Computed values

La₄Fe₃Al₁₆ (space group P4/mmm) by r2SCAN => log moment slope with log volume 1.30, hydrostatic bulk modulus 75.9 GPa
NbFeNiRh (space group Pmmm) by r2SCAN => log moment slope with log volume 1.28, hydrostatic bulk modulus 214 GPa